Calculated properties

## tetragonal Sn2AgPdSr (space group #119), Sn-119 Moessbauer spectrometry
r2SCAN meta-GGA results
isomer shift (IS) at the Sn site relative to CaSnO3 or SnO2: 1.91 mm/s
Sn quadrupole splitting: -0.79 mm/s
main component V_zz of the EFG tensor at Sn: 9.52 ×10²¹ V/m²
tin electric field gradient (EFG) asymmetry parameter: 0.12

## tetragonal SnAcCa2N (space group #123), Sn-119 Moessbauer spectrometry
r2SCAN+rVV10 results
isomer shift (IS) at the Sn site relative to CaSnO3 or SnO2: 1.76 mm/s
Sn quadrupole splitting: -0.40 mm/s
main component V_zz of the EFG tensor at Sn: 4.80 ×10²¹ V/m²
tin electric field gradient (EFG) asymmetry parameter: 0.00

## UNi2Sn (space group Fm-3m), 119Sn Mössbauer spectrum
r2SCAN meta-GGA results
isomer shift (IS) at the Sn site relative to CaSnO3 or SnO2: 1.55 mm/s
Sn quadrupole splitting: -0.16 mm/s
main component V_zz of the EFG tensor at Sn: 1.90 ×10²¹ V/m²
tin electric field gradient (EFG) asymmetry parameter: 0.00

## rhombohedral Sn2TeSe (space group #166), Sn-119 Moessbauer spectrometry
r2SCAN+rVV10 results
isomer shift (IS) at the Sn site relative to CaSnO3 or SnO2: 3.59 mm/s
Sn quadrupole splitting: 0.01 mm/s
tin electric field gradient (EFG) asymmetry parameter: 0.00

## hexagonal SnNi5La (space group #194), Sn-119 Moessbauer spectrometry
r2SCAN meta-GGA results
isomer shift (IS) at the Sn site relative to CaSnO3 or SnO2: 1.65 mm/s
Sn quadrupole splitting: 0.89 mm/s
main component V_zz of the EFG tensor at Sn: -10.8 ×10²¹ V/m²
tin electric field gradient (EFG) asymmetry parameter: 0.00

## cubic SnRh2Ca (space group #225), Sn-119 Moessbauer spectrometry
r2SCAN meta-GGA results
isomer shift (IS) at the Sn site relative to CaSnO3 or SnO2: 1.52 mm/s
Sn quadrupole splitting: 0.00 mm/s

## hexagonal Sn3Ir2RhMg3 (space group #189), Sn-119 Moessbauer spectrometry
r2SCAN meta-GGA results
isomer shift (IS) at the Sn site relative to CaSnO3 or SnO2: 1.71 mm/s
Sn quadrupole splitting: -1.09 mm/s
main component V_zz of the EFG tensor at Sn: 12.9 ×10²¹ V/m²
tin electric field gradient (EFG) asymmetry parameter: 0.32

## monoclinic SnCa2GeSe4 (space group #10), Sn-119 Moessbauer spectrometry
r2SCAN+rVV10 results
isomer shift (IS) at the Sn site relative to CaSnO3 or SnO2: 4.03 mm/s
Sn quadrupole splitting: -0.06 mm/s
main component V_zz of the EFG tensor at Sn: 0.67 ×10²¹ V/m²
tin electric field gradient (EFG) asymmetry parameter: 0.02

## hexagonal SnPdMg2 (space group #194), Sn-119 Moessbauer spectrometry
r2SCAN meta-GGA results
isomer shift (IS) at the Sn site relative to CaSnO3 or SnO2: 1.78 mm/s
Sn quadrupole splitting: -1.93 mm/s
main component V_zz of the EFG tensor at Sn: 23.3 ×10²¹ V/m²
tin electric field gradient (EFG) asymmetry parameter: 0.00

## SnS2 (space group P63/mmc), 119Sn Mössbauer spectrum
r2SCAN+rVV10 results
isomer shift (IS) at the Sn site relative to CaSnO3 or SnO2: 1.07 mm/s
Sn quadrupole splitting: -0.07 mm/s
main component V_zz of the EFG tensor at Sn: 0.85 ×10²¹ V/m²
tin electric field gradient (EFG) asymmetry parameter: 0.00

## orthorhombic SnZr2Hf3 (space group #65), Sn-119 Moessbauer spectrometry
r2SCAN meta-GGA results
isomer shift (IS) at the Sn site relative to CaSnO3 or SnO2: 1.45 mm/s
Sn quadrupole splitting: -0.12 mm/s
main component V_zz of the EFG tensor at Sn: 1.36 ×10²¹ V/m²
tin electric field gradient (EFG) asymmetry parameter: 0.38

## rhombohedral Sn2Au2Pd3 (space group #166), Sn-119 Moessbauer spectrometry
r2SCAN meta-GGA results
isomer shift (IS) at the Sn site relative to CaSnO3 or SnO2: 1.76 mm/s
Sn quadrupole splitting: -1.15 mm/s
main component V_zz of the EFG tensor at Sn: 13.9 ×10²¹ V/m²
tin electric field gradient (EFG) asymmetry parameter: 0.00

## monoclinic SnUK2Se4 (space group #10), Sn-119 Moessbauer spectrometry
r2SCAN+rVV10 results
isomer shift (IS) at the Sn site relative to CaSnO3 or SnO2: 3.84 mm/s
Sn quadrupole splitting: -0.13 mm/s
main component V_zz of the EFG tensor at Sn: 1.50 ×10²¹ V/m²
tin electric field gradient (EFG) asymmetry parameter: 0.59

## tetragonal Sn2ZnCuBa (space group #119), Sn-119 Moessbauer spectrometry
r2SCAN meta-GGA results
isomer shift (IS) at the Sn site relative to CaSnO3 or SnO2: 1.94 mm/s
Sn quadrupole splitting: -0.92 mm/s
main component V_zz of the EFG tensor at Sn: 10.9 ×10²¹ V/m²
tin electric field gradient (EFG) asymmetry parameter: 0.31

## tetragonal Sn4CuRu (space group #140), Sn-119 Moessbauer spectrometry
r2SCAN meta-GGA results
isomer shift (IS) at the Sn site relative to CaSnO3 or SnO2: 2.04 mm/s
Sn quadrupole splitting: -0.91 mm/s
main component V_zz of the EFG tensor at Sn: 9.78 ×10²¹ V/m²
tin electric field gradient (EFG) asymmetry parameter: 0.90

## cubic SnAuTi6 (space group #200), Sn-119 Moessbauer spectrometry
r2SCAN meta-GGA results
isomer shift (IS) at the Sn site relative to CaSnO3 or SnO2: 1.55 mm/s
Sn quadrupole splitting: 0.03 mm/s
main component V_zz of the EFG tensor at Sn: -0.32 ×10²¹ V/m²
tin electric field gradient (EFG) asymmetry parameter: 0.55

## orthorhombic Sn2Mg6Si (space group #71), Sn-119 Moessbauer spectrometry
r2SCAN meta-GGA results
isomer shift (IS) at the Sn site relative to CaSnO3 or SnO2: 1.71 mm/s
Sn quadrupole splitting: 0.16 mm/s
main component V_zz of the EFG tensor at Sn: -1.91 ×10²¹ V/m²
tin electric field gradient (EFG) asymmetry parameter: 0.12

## SrCa2Sn (space group Cmcm), 119Sn Mössbauer spectrum
r2SCAN meta-GGA results
isomer shift (IS) at the Sn site relative to CaSnO3 or SnO2: 1.86 mm/s
tin electric field gradient (EFG) asymmetry parameter: 0.92

## tetragonal SnLaCa (space group #129), Sn-119 Moessbauer spectrometry
r2SCAN meta-GGA results
isomer shift (IS) at the Sn site relative to CaSnO3 or SnO2: 1.83 mm/s
Sn quadrupole splitting: -0.19 mm/s
main component V_zz of the EFG tensor at Sn: 2.29 ×10²¹ V/m²
tin electric field gradient (EFG) asymmetry parameter: 0.00

## monoclinic SnAcRbS3 (space group #11), Sn-119 Moessbauer spectrometry
r2SCAN+rVV10 results
isomer shift (IS) at the Sn site relative to CaSnO3 or SnO2: 2.85 mm/s
Sn quadrupole splitting: 1.15 mm/s
main component V_zz of the EFG tensor at Sn: -13.9 ×10²¹ V/m²
tin electric field gradient (EFG) asymmetry parameter: 0.07

## Pd2SnGe (space group Pmn21), 119Sn Mössbauer spectrum
r2SCAN meta-GGA results
isomer shift (IS) at the Sn site relative to CaSnO3 or SnO2: 1.97 mm/s
Sn quadrupole splitting: 0.97 mm/s
main component V_zz of the EFG tensor at Sn: -11.7 ×10²¹ V/m²
tin electric field gradient (EFG) asymmetry parameter: 0.02

## hexagonal Sn3Ir9Y3Si2 (space group #189), Sn-119 Moessbauer spectrometry
r2SCAN meta-GGA results
isomer shift (IS) at the Sn site relative to CaSnO3 or SnO2: 1.25 mm/s
Sn quadrupole splitting: 0.26 mm/s
main component V_zz of the EFG tensor at Sn: -2.80 ×10²¹ V/m²
tin electric field gradient (EFG) asymmetry parameter: 0.80

## tetragonal Sn2Cu2La (space group #139), Sn-119 Moessbauer spectrometry
r2SCAN meta-GGA results
isomer shift (IS) at the Sn site relative to CaSnO3 or SnO2: 1.75 mm/s
Sn quadrupole splitting: -1.00 mm/s
main component V_zz of the EFG tensor at Sn: 12.0 ×10²¹ V/m²
tin electric field gradient (EFG) asymmetry parameter: 0.00

## trigonal SnMg2Rb3Cl9 (space group #164), Sn-119 Moessbauer spectrometry
r2SCAN+rVV10 results
isomer shift (IS) at the Sn site relative to CaSnO3 or SnO2: 4.41 mm/s
Sn quadrupole splitting: 0.07 mm/s
main component V_zz of the EFG tensor at Sn: -0.90 ×10²¹ V/m²
tin electric field gradient (EFG) asymmetry parameter: 0.00